Calculated properties

- GaIn₃Se₄ (space group Cm, monoclinic), sheet, 2 ML: r2SCAN+D3(BJ) (remark: doubtful) surface ionization energy 5.74 eV
- stannite SnCdCu₂S₄(102) surface (space group I4̄2m, tetragonal), top layer 2 S, then Cu₂CdSn, from the bulk band edges: hybrid DFT (HSE06) surface ionization energy 5.77 eV
- NiMg₂O₃(112̄0) surface (space group P3̄m1, trigonal), 8.9 Å thick film: DFT (r2SCAN) surface ionization energy 4.22 eV
- RbAuS (space group Cmcm), (100) surface: r2SCAN+rVV10 surface ionization energy 4.37 eV
- MgCaSbI, sheet: HSE06+D3 ionization potential 5.58 eV
- NiSb₂O₆(001) surface (space group P4₂/mnm, tetragonal), top layer half a plane of NiO₂, then SbO₂, from the bulk band edges: hybrid DFT (HSE06) surface ionization energy 7.98 eV
- Al₄Mn₃YO₁₂(211) surface (space group Im3̄, cubic), top layer O, then MnAl (out of YMnAl₂) and O, from the bulk band edges: hybrid DFT (HSE06) surface ionization energy 8.03 eV
- ThSiS₄(100) surface (space group I4₁/amd, tetragonal): DFT (r2SCAN) surface ionization energy 6.33 eV